| Formula | Symmetry | Theory | Result |
|---|---|---|---|
| CdZnS₂ | #115 | DFT-PBEsol | unit cell volume 87.48 Å³; number of atoms in the cell 4 |
| In₆Sb₂As₃P | #1 | r2SCAN+rVV10 | unit cell volume (12 atoms) 355.7 Å³ |
| YbF2 | Fm-3m | DFT (r2SCAN) | volume of the unit cell 170.6 Å³; number of formula units Z 4 |
| Sc₂Te₃ | #109 | SevenNet-0 (machine-learned potential) | unit cell volume 904.5 Å³; number of atoms in the cell 20 |
| RbAg5Te3 | P4/mmm | r2SCAN+rVV10 | unit-cell volume 230.6 Å³; number of atoms in the cell 9 |
| RbInGeCl₆ | #4 | DFT (r2SCAN) | cell volume V (36 atoms) 1176 Å³ |
| CoPt | #194 | DFT (r2SCAN) | cell volume V 322.1 Å³; number of formula units Z 12 |
| NdRh₃C | #221 | DFT-PBEsol | unit cell volume 71.15 Å³; number of formula units Z 1; volume per atom 14.23 Å³ |